Simulation summary

* monoclinic tribarium tungstate (C2/m), mobile holes (h⁺): r2SCAN + spin-orbit coupling maximum power factor divided by relaxation time at 300 K 6.1 ×10¹⁰ W/(m K² s), maximum power factor divided by relaxation time at 600 K 17 ×10¹⁰ W/(m K² s), maximum power factor divided by relaxation time at 900 K 24 ×10¹⁰ W/(m K² s)
* Pt3Ga7 (Im-3m), holes: HSE06 + spin-orbit coupling maximum power factor divided by relaxation time at 300 K 0.0055 ×10¹⁰ W/(m K² s)
* rhombohedral Sc$_{3}$O$_{7}$P (R3m), mobile holes (h⁺): r2SCAN + spin-orbit coupling maximum power factor divided by relaxation time at 300 K 19 ×10¹⁰ W/(m K² s), maximum power factor divided by relaxation time at 600 K 28 ×10¹⁰ W/(m K² s), maximum power factor divided by relaxation time at 900 K 27 ×10¹⁰ W/(m K² s)
* SnTe2S6 (C2/m), holes: r2SCAN + spin-orbit coupling (remark: The undoped crystal's own electrons and holes change the coefficient by 10 μV/K or more up to 10¹⁸ per cm³ at 600 K and up to 10¹⁹ at 900 K, and the second set's often at heavier doping and lower temperature too. Those values hang on the gap, and on giving electrons and holes the same relaxation time. r2SCAN usually makes a gap too narrow. HSE06 gives these bands a gap of 1.13 eV) maximum power factor divided by relaxation time at 300 K 27 ×10¹⁰ W/(m K² s), maximum power factor divided by relaxation time at 600 K 50 ×10¹⁰ W/(m K² s), maximum power factor divided by relaxation time at 900 K 67 ×10¹⁰ W/(m K² s)
* Sr2Ta2O7 (Cmcm), electrons: r2SCAN + spin-orbit coupling maximum power factor divided by relaxation time at 300 K 4.3 ×10¹⁰ W/(m K² s), maximum power factor divided by relaxation time at 600 K 9.0 ×10¹⁰ W/(m K² s), maximum power factor divided by relaxation time at 900 K 18 ×10¹⁰ W/(m K² s)
* Bi2O2Se (I4/mmm), holes: r2SCAN + spin-orbit coupling (remark: The undoped crystal's own electrons and holes change the coefficient by 10 μV/K or more up to 10¹⁸ per cm³ at 600 K and up to 10¹⁹ at 900 K, and the second set's often at heavier doping and lower temperature too. Those values, of which some even have their sign reversed, hang on the gap, and on giving electrons and holes the same relaxation time. r2SCAN usually makes a gap too narrow. HSE06 gives these bands a gap of 0.82 eV) maximum PF/τ at 300 K with a Seebeck coefficient of at least 100 μV/K in magnitude 25 ×10¹⁰ W/(m K² s)
* orthorhombic calcium magnesium oxide (Pnma), mobile holes (h⁺): HSE06 + spin-orbit coupling maximum power factor divided by relaxation time at 300 K 25 ×10¹⁰ W/(m K² s), maximum power factor divided by relaxation time at 600 K 58 ×10¹⁰ W/(m K² s), maximum power factor divided by relaxation time at 900 K 76 ×10¹⁰ W/(m K² s)
* natroxalate (sodium oxalate), mobile holes (h⁺): r2SCAN + spin-orbit coupling (remark: The holes are so heavy that they may hop rather than move in bands, which the calculation assumes) maximum power factor divided by relaxation time at 300 K 24 ×10¹⁰ W/(m K² s), maximum power factor divided by relaxation time at 600 K 20 ×10¹⁰ W/(m K² s)
* double perovskite NbLa$_{2}$LiO$_{6}$, electrons as charge carriers: HSE06 + spin-orbit coupling maximum power factor divided by relaxation time at 300 K 10 ×10¹⁰ W/(m K² s), maximum power factor divided by relaxation time at 600 K 18 ×10¹⁰ W/(m K² s), maximum power factor divided by relaxation time at 900 K 20 ×10¹⁰ W/(m K² s)
* MgSe (R3m), electrons: r2SCAN + spin-orbit coupling maximum power factor divided by relaxation time at 300 K 1.9 ×10¹⁰ W/(m K² s), maximum power factor divided by relaxation time at 600 K 5.2 ×10¹⁰ W/(m K² s), maximum power factor divided by relaxation time at 900 K 9.4 ×10¹⁰ W/(m K² s)
* beta-tantalum oxynitride, mobile holes (h⁺): HSE06 + spin-orbit coupling maximum power factor divided by relaxation time at 300 K 31 ×10¹⁰ W/(m K² s), maximum power factor divided by relaxation time at 600 K 65 ×10¹⁰ W/(m K² s), maximum power factor divided by relaxation time at 900 K 82 ×10¹⁰ W/(m K² s)
* DyCuSn (P63mc), holes: r2SCAN + spin-orbit coupling (remark: The undoped crystal's own electrons and holes change the coefficient by 10 μV/K or more up to 10²⁰ per cm³ at 300 K, up to 10²⁰ at 600 K and up to 10²¹ at 900 K, and the second set's often at heavier doping and lower temperature too. Those values, of which some even have their sign reversed, hang on the overlap, and on giving electrons and holes the same relaxation time. r2SCAN can close a real gap. In the DFT code and without spin-orbit coupling, HSE06 gives these bands no gap) maximum power factor divided by relaxation time at 300 K 0.028 ×10¹⁰ W/(m K² s), maximum power factor divided by relaxation time at 600 K 0.31 ×10¹⁰ W/(m K² s), maximum power factor divided by relaxation time at 900 K 0.64 ×10¹⁰ W/(m K² s)
* monoclinic niobium dioxide (P2$_{1}$/c), mobile holes (h⁺): r2SCAN + spin-orbit coupling (remark: The undoped crystal's own electrons and holes change the coefficient by 10 μV/K or more up to 10¹⁹ per cm³ at 600 K and up to 10²⁰ at 900 K, and the second set's often at heavier doping and lower temperature too. Those values, of which some even have their sign reversed, hang on the gap, and on giving electrons and holes the same relaxation time. r2SCAN usually makes a gap too narrow. HSE06 gives these bands a gap of 1.16 eV) maximum power factor divided by relaxation time at 300 K 8.6 ×10¹⁰ W/(m K² s), maximum power factor divided by relaxation time at 600 K 24 ×10¹⁰ W/(m K² s), maximum power factor divided by relaxation time at 900 K 30 ×10¹⁰ W/(m K² s)
* monoclinic Ga$_{2}$Te$_{2}$Se (Cc), mobile holes (h⁺): HSE06 + spin-orbit coupling maximum PF/τ at 300 K with a Seebeck coefficient of at least 100 μV/K in magnitude 3.4 ×10¹⁰ W/(m K² s)
* orthorhombic SnInCuS$_{4}$ (Imma), electrons as charge carriers: r2SCAN + spin-orbit coupling (remark: The undoped crystal's own electrons and holes change the coefficient by 10 μV/K or more up to 10¹⁸ per cm³ at 600 K and up to 10¹⁹ at 900 K, and the second set's often at heavier doping and lower temperature too. Those values hang on the gap, and on giving electrons and holes the same relaxation time. r2SCAN usually makes a gap too narrow. HSE06 gives these bands a gap of 1.32 eV) maximum power factor divided by relaxation time at 300 K 6.8 ×10¹⁰ W/(m K² s), maximum power factor divided by relaxation time at 600 K 18 ×10¹⁰ W/(m K² s), maximum power factor divided by relaxation time at 900 K 30 ×10¹⁰ W/(m K² s)
* monoclinic tantalum diarsenide (C2/m), electrons as charge carriers: r2SCAN + spin-orbit coupling (remark: The undoped crystal's own electrons and holes change the coefficient by 10 μV/K or more up to 10²⁰ per cm³ at 300 K, up to 10²⁰ at 600 K and up to 10²⁰ at 900 K, and the second set's often at heavier doping and lower temperature too. Those values, of which some even have their sign reversed, hang on the overlap, and on giving electrons and holes the same relaxation time. r2SCAN can close a real gap. HSE06 gives these bands no gap) maximum power factor divided by relaxation time at 300 K 8.0 ×10¹⁰ W/(m K² s), maximum power factor divided by relaxation time at 600 K 23 ×10¹⁰ W/(m K² s), maximum power factor divided by relaxation time at 900 K 35 ×10¹⁰ W/(m K² s)
* tetragonal Al$_{2}$SiS (I-42d), mobile holes (h⁺): HSE06 + spin-orbit coupling maximum power factor divided by relaxation time at 300 K 32 ×10¹⁰ W/(m K² s), maximum power factor divided by relaxation time at 600 K 71 ×10¹⁰ W/(m K² s), maximum power factor divided by relaxation time at 900 K 93 ×10¹⁰ W/(m K² s)
* rhombohedral boron subphosphide (R-3m), mobile holes (h⁺): r2SCAN + spin-orbit coupling maximum power factor divided by relaxation time at 300 K 34 ×10¹⁰ W/(m K² s), maximum power factor divided by relaxation time at 600 K 69 ×10¹⁰ W/(m K² s), maximum power factor divided by relaxation time at 900 K 110 ×10¹⁰ W/(m K² s)
* Sr2Zn2O2SeS (P3m1), electrons: r2SCAN + spin-orbit coupling maximum power factor divided by relaxation time at 300 K 2.4 ×10¹⁰ W/(m K² s), maximum power factor divided by relaxation time at 600 K 6.7 ×10¹⁰ W/(m K² s), maximum power factor divided by relaxation time at 900 K 11 ×10¹⁰ W/(m K² s)
* beta-vanadium pentoxide, mobile holes (h⁺): r2SCAN + spin-orbit coupling maximum power factor divided by relaxation time at 300 K 14 ×10¹⁰ W/(m K² s), maximum power factor divided by relaxation time at 600 K 23 ×10¹⁰ W/(m K² s), maximum power factor divided by relaxation time at 900 K 26 ×10¹⁰ W/(m K² s)
* cubic SnHfSrBaO$_{6}$ (F-43m), electrons as charge carriers: r2SCAN + spin-orbit coupling maximum power factor divided by relaxation time at 300 K 6.2 ×10¹⁰ W/(m K² s), maximum power factor divided by relaxation time at 600 K 21 ×10¹⁰ W/(m K² s), maximum power factor divided by relaxation time at 900 K 40 ×10¹⁰ W/(m K² s)
* β-molybdenum digermanide, mobile holes (h⁺): HSE06 + spin-orbit coupling maximum power factor divided by relaxation time at 300 K 0.24 ×10¹⁰ W/(m K² s), maximum power factor divided by relaxation time at 600 K 2.5 ×10¹⁰ W/(m K² s), maximum power factor divided by relaxation time at 900 K 6.8 ×10¹⁰ W/(m K² s)
* In2SiF6 (Fmmm), holes: HSE06 + spin-orbit coupling maximum power factor divided by relaxation time at 300 K 7.0 ×10¹⁰ W/(m K² s), maximum power factor divided by relaxation time at 600 K 17 ×10¹⁰ W/(m K² s), maximum power factor divided by relaxation time at 900 K 28 ×10¹⁰ W/(m K² s)
* trigonal InAgBaF$_{6}$ (P312), electrons as charge carriers: HSE06 + spin-orbit coupling maximum power factor divided by relaxation time at 300 K 3.2 ×10¹⁰ W/(m K² s), maximum power factor divided by relaxation time at 600 K 8.9 ×10¹⁰ W/(m K² s), maximum power factor divided by relaxation time at 900 K 16 ×10¹⁰ W/(m K² s)